First-principles data

r2SCAN meta-GGA predicts that a V(Mg) (q = 0) center in intermetallic Mg3Mo2Al18 (Fd-3m) (8a site (0.12, 0.12, 0.12), Mg-rich conditions) has a defect formation energy (no ionic relaxation) of 0.06 eV and a change in net magnetic moment of 0.0 Bohr magnetons.

r2SCAN meta-GGA predicts that the (001) surface of TiCuSb (I4/mmm) (13.4 Å film) has a density of electronic states g(E) within roughly 0.2 eV on either side of the Fermi level of 0.661 states/eV per atom.